Calculated properties

## Rb$_2$BrF$_6$ (space group C2/m)
HSE06 results
max abs(m) in F atomic spheres: 0.24 μ_B
max abs(m) in Br atomic spheres: 0.24 μ_B

## ZnIrAsO$_6$ (space group P$\bar{3}$1c)
HSE06 results
max abs(m) in Ir atomic spheres: 0.77 μ_B
max abs(m) in O atomic spheres: 0.14 μ_B

## potassium cobalt formate (KCo(HCO$_2$)$_3$) (space group P6$_3$22)
HSE06 results
max abs(m) in Co atomic spheres: 2.66 μ_B

## Li$_4$GeIrO$_6$ (space group C2)
HSE06 results
max abs(m) in Ir atomic spheres: 0.50 μ_B
max abs(m) in O atomic spheres: 0.10 μ_B

## VO2 (space group P21/c)
HSE06 results
max abs(m) in V atomic spheres: 0.81 μ_B

## Ce$_2$Cl$_5$F$_2$ (space group Cmmm)
HSE06 results
max abs(m) in Ce atomic spheres: 0.52 μ_B

## SrCrO(AsO$_4$) (space group C2/c)
HSE06 results
max abs(m) in Cr atomic spheres: 2.32 μ_B

## Li2CrV(P2O7)2 (space group P1)
HSE06 results
max abs(m) in Cr atomic spheres: 2.45 μ_B
max abs(m) in V atomic spheres: 1.55 μ_B

## BaDyCo4O7 (space group Cmc21)
HSE06 results
remark: 4f moments left out
max abs(m) in Co atomic spheres: 2.86 μ_B
max abs(m) in O atomic spheres: 0.14 μ_B

## Ag$_3$BrF$_3$ (space group C2/m)
HSE06 results
max abs(m) in Ag atomic spheres: 0.21 μ_B
max abs(m) in Br atomic spheres: 0.21 μ_B

## Sn$_3$VBr$_8$ (space group R$\bar{3}$m)
HSE06 results
max abs(m) in V atomic spheres: 2.62 μ_B

## BaCrV$_2$O$_8$ (space group P$\bar{3}$m1)
HSE06 results
max abs(m) in Cr atomic spheres: 1.65 μ_B

## MnGeCl4 (space group C2/m)
HSE06 results
max abs(m) in Mn atomic spheres: 4.51 μ_B

## Cs$_2$KPbF$_8$ (space group P2/m)
HSE06 results
max abs(m) in F atomic spheres: 0.48 μ_B

## BaMn$_3$O$_6$ (space group C2/m)
HSE06 results
max abs(m) in Mn atomic spheres: 3.35 μ_B

## MoSiP$_3$O$_{11}$ (space group R$\bar{3}$c)
HSE06 results
max abs(m) in Mo atomic spheres: 1.78 μ_B

## Sr4CrTa3O12 (space group Im-3m)
HSE06 results
max abs(m) in Cr atomic spheres: 2.33 μ_B
max abs(m) in Ta atomic spheres: 0.23 μ_B

## Zn$_2$MnF$_6$ (space group R3)
HSE06 results
max abs(m) in Mn atomic spheres: 4.23 μ_B

## Cu$_{12}$Sb$_4$S$_{13}$ tetrahedrite
HSE06 results
max abs(m) in Cu atomic spheres: 0.14 μ_B

## Bi$_3$V$_{16}$O$_{32}$ (space group P1)
HSE06 results
max abs(m) in V atomic spheres: 1.45 μ_B
max abs(m) in O atomic spheres: 0.11 μ_B

## Co3W(PO4)6 (space group P1)
HSE06 results
max abs(m) in Co atomic spheres: 3.18 μ_B
max abs(m) in O atomic spheres: 0.40 μ_B

## Na2NiRh3F12 (space group R-3m)
HSE06 results
max abs(m) in Ni atomic spheres: 1.76 μ_B
max abs(m) in Rh atomic spheres: 0.25 μ_B

## fredrikssonite (Mg$_2$MnO$_2$(BO$_3$))
HSE06 results
max abs(m) in Mn atomic spheres: 3.33 μ_B

## SrAuF$_6$ (space group P$\bar{1}$)
HSE06 results
max abs(m) in Au atomic spheres: 0.41 μ_B
max abs(m) in F atomic spheres: 0.21 μ_B

## TlV2WO8 (space group C2/m)
HSE06 results
max abs(m) in W atomic spheres: 0.28 μ_B
max abs(m) in V atomic spheres: 0.19 μ_B

## RbSrVCl$_6$ (space group P312)
HSE06 results
max abs(m) in V atomic spheres: 1.76 μ_B

## Mg$_{14}$CrVO$_{16}$ (space group P4/mmm)
HSE06 results
max abs(m) in Cr atomic spheres: 3.18 μ_B
max abs(m) in V atomic spheres: 2.18 μ_B

## K$_2$CrF$_5$ (space group C2/c)
HSE06 results
max abs(m) in Cr atomic spheres: 2.41 μ_B

## Na$_2$ZnGaF$_8$ (space group Cmmm)
HSE06 results
max abs(m) in Zn atomic spheres: 0.32 μ_B
max abs(m) in F atomic spheres: 0.21 μ_B

## scandium(II) iodide (ScI$_2$) (space group P6$_3$mc)
HSE06 results
max abs(m) in Sc atomic spheres: 0.68 μ_B

## NaWBr$_6$ (space group C2/c)
HSE06 results
max abs(m) in W atomic spheres: 0.67 μ_B

## Ca$_3$Fe$_2$Si$_3$O$_{12}$ garnet
HSE06 results
max abs(m) in Fe atomic spheres: 4.11 μ_B